[r²SCAN+rVV10] Bi2RuO6 [Cm]: magnetic moment = 0.0 Bohr magnetons per atom
[r2SCAN meta-GGA] ReOs2 [Cmcm], neutral Os vacancy defect, μ_Os at the Os-rich limit: formation energy = 3.3 eV
[r2SCAN meta-GGA] Cs2LiVO4 [Cmc21]: Pugh's ductility index (B/G) = 2.75, vl = 3.37 km s⁻¹, vt = 1.67 km s⁻¹, mean sound velocity vm = 1.87 km s⁻¹, characteristic Debye temperature Θ = 209 K, theoretical minimum κL = 0.53 W/m·K
[r2SCAN meta-GGA] Mg3NiIn [Pmma]: theoretical band gap = 0.0 eV
[r2SCAN meta-GGA] LaAu9Sn2 [R-3m]: interband contribution to ε2 at 0.5 eV = 112, interband contribution to ε2 at 0.75 eV = 68, interband contribution to ε2 at 1 eV = 57, interband contribution to ε2 at 1.25 eV = 30, interband contribution to ε2 at 1.5 eV = 21, interband contribution to ε2 at 2 eV = 20
[r²SCAN+rVV10] Zn5Te4S [Imm2]: lattice thermal conductivity κa at 300 K from r2SCAN BTE calculations = 10.12 W/m·K, phonon thermal conductivity along b at 300 K from r²SCAN Boltzmann transport calculations = 7.91 W/m·K, κL along c at 300 K (r2SCAN-BTE) = 9.05 W/m·K, phonon mean-free-path at a normalised accumulated thermal conductivity of 0.5 at 300 K (Peierls–Boltzmann equation, r²SCAN) = 190.4 nm, mean κ_lat at 300 K with no phonon–isotope scattering (r2SCAN phonon BTE) = 9.30 W/m·K, proportion of heat-carrying phonon scattering due to four-phonon interactions in an r2SCAN BTE calculation at 300 K = 15.4 %
[HSE06 hybrid DFT] monoclinic HfO2, Sc on the Hf site neighboring S on the O site (remark: the host may rearrange around S_O–Sc_Hf(+7); S_O–Sc_Hf(+7) may not be converged; S_O(+8) may not be converged; a level of S_O–Sc_Hf may be missing): pairing energy ((S_O–Sc_Hf)••••••• from S_O•••••••• + Sc_Hf′, positive = bound) = 2.37 eV
[r²SCAN+rVV10] Mg2Ga2Se5 [P-3m1]: rigidity modulus = 23 GPa, elastic modulus (E) = 57 GPa